Calculated properties

The (010) facet of Ba3Ga4O9 [P-1, No. 2] (Ba-terminated, with O beneath, from the bulk band edges) was studied in DFT (r2SCAN), where its valence band maximum below the vacuum level equals 4.46 eV.